Calculated properties

Crystal, Space group, Method, Result
Ta4GaC2As, "P-6m2, No. 187", MACE-MPA-0 (machine-learned potential), cell volume (Z = 1) 114.4 Å³
CeBC8, "C2/m, No. 12", PBE, cell volume (40 atoms) 453.6 Å³
lithium gallium vanadium nitride (LiGa2VN4), "I-42m, No. 121", PBEsol, cell volume (Z = 2) 177.1 Å³; volume per atom 11.07 Å³
Mg27Te16Se7S4, F-43m, r2SCAN+rVV10, cell volume (Z = 4) 6402 Å³
titanium(I) fluoride, "R-3m, No. 166", r2SCAN+rVV10, cell volume (hexagonal axes) 156.1 Å³; number of atoms in the cell 12; volume per atom 13.01 Å³
MgEu4Ni, F-43m, PBE+U, cell volume 3220 Å³; number of formula units Z 16
Rb2K2ZrPo4, "Pnma, No. 62", r2SCAN+rVV10, cell volume 1680 Å³; number of atoms in the cell 36
K4ZnAs2, R-3m, HSE06, cell volume (hexagonal axes) 779.1 Å³; number of formula units Z 3; volume per atom 37.10 Å³
Ho3AsS2, Immm, r2SCAN+rVV10, cell volume (12 atoms) 257.3 Å³
CsNa2Bi, Fm-3m, HSEsol, cell volume (Z = 4) 532.4 Å³
LiYAlPN4, I-4, r2SCAN, cell volume (16 atoms) 171.7 Å³
Be3CdSeTe3, "R3m, No. 160", r2SCAN, "cell volume (hexagonal axes, Z = 3) 577.7 Å³; volume per atom 24.07 Å³"
Ti6RhNi5, C2/m, MACE-MPA-0 (machine-learned potential), cell volume 330.6 Å³; number of formula units Z 2
intermetallic Ta2FeCu, "P4/mmm, No. 123", HISS, cell volume (4 atoms) 59.16 Å³
Tl3AsS3, "R3m, No. 160", PBEsol, cell volume (hexagonal axes) 539.0 Å³; number of formula units Z 3; volume per atom 25.67 Å³
barium calcium selenide (BaCa3Se4), "Pm-3m, No. 221", r2SCAN, cell volume 234.3 Å³; number of formula units Z 1
intermetallic Pt4Cu3, "R3, No. 146", EAM (force field), "cell volume (hexagonal axes, 21 atoms) 275.9 Å³"
rhombohedral arsenic(III) telluride, -, r2SCAN+D4, "cell volume (hexagonal axes, 15 atoms) 428.0 Å³; volume per atom 28.53 Å³"
Ge2HfTiO6, "Fm-3m, No. 225", TPSS, cell volume 500.1 Å³; number of atoms in the cell 40
intermetallic W7Ta, "C2/m, No. 12", SevenNet-0 (machine-learned potential), cell volume 262.8 Å³; number of atoms in the cell 16
hafnium(IV) sulfide, "P-3m1, No. 164", r2SCAN, cell volume (3 atoms) 70.68 Å³
GeZr2TiO8, "P-4m2, No. 115", PBE, cell volume (Z = 1) 131.5 Å³; volume per atom 10.96 Å³
aluminium hydride, "P6_3/mmc, No. 194", HSE06+D3, cell volume (8 atoms) 76.16 Å³
tungsten digermanide, "I4/mmm, No. 139", r2SCAN+rVV10, cell volume 89.58 Å³; number of formula units Z 2